Simulation summary

Q: What does DFT-PBEsol give for MgGdPtGe₂ in I4̄m2?
A: The volume of the conventional unit cell is 185.1 Å³ and the number of atoms in the cell is 10.

Task: estimate the DFT-r2SCAN result for Fr₂PdH₄ in I4/mmm.
Answer: unit-cell volume (14 atoms) 364.7 Å³ and volume per atom 26.05 Å³

Q: What does r²SCAN+rVV10 give for Y₂CuTe in Cmcm?
A: The unit-cell volume (16 atoms) is 403.2 Å³.

Q: What does GFN1-xTB (tight binding) give for InP (indium phosphide) in R3̄m?
A: The cell volume (hexagonal axes, Z = 6) is 332.1 Å³ and the volume per atom is 27.68 Å³.

Task: estimate the r²SCAN+rVV10 result for LiAsO3 in C2/c.
Answer: unit cell volume (40 atoms) 453.2 Å³ and volume per atom 11.33 Å³

Q: What does PET-OMat-S (machine-learned potential) give for Sc₂RuCu₂ in I4/mmm?
A: The volume of the unit cell (Z = 2) is 157.8 Å³.

Q: What does DFT-r2SCAN give for Ti₂NbAs₂ in P4/mbm?
A: The cell volume V (Z = 2) is 162.6 Å³ and the volume per atom is 16.26 Å³.

Task: estimate the r²SCAN+U result for NiFe₂O₄ (nickel ferrite) in Imma.
Answer: volume of the conventional unit cell 589.7 Å³ and number of atoms in the cell 56

Q: What does DFT-r2SCAN give for Sc₅Ga₃N₈ in Cmm2?
A: The volume of the unit cell is 344.1 Å³, the number of atoms in the cell is 32 and the volume per atom is 10.75 Å³.

Task: estimate the PET-MAD-S 1.6 (machine-learned potential) result for ZrWC₂ in R3̄m.
Answer: unit-cell volume (hexagonal axes, Z = 3) 138.2 Å³ and volume per atom 11.52 Å³

Task: estimate the DFT-PBEsol result for CsSnF₃ (cesium tin fluoride) in R3c.
Answer: unit cell volume (hexagonal axes) 668.0 Å³ and number of formula units Z 6

Q: What does MACE-MPA-0 (machine-learned potential) give for Ir₅Co₇ in P3m1 (remark: not the ground state)?
A: The cell volume is 152.3 Å³, the number of atoms in the cell is 12 and the volume per atom is 12.69 Å³.